Simulation summary

| Crystal | Space group | System | Method | Result |
|---|---|---|---|---|
| Mg3HfTi2Ag6 | Cmmm | uniaxial strain ε = +2% along [100] | DFT (LDA) | electronic density of states near the Fermi level (within about 0.4 eV) 0.842 states/eV per atom; DOS spin polarization near EF 1.26 %; maximum site-projected spin moment 0.329 μ_B |
| TiCu2Ga | F-43m | - | DFT-HSE06 | calculated band-gap energy 0.0 eV |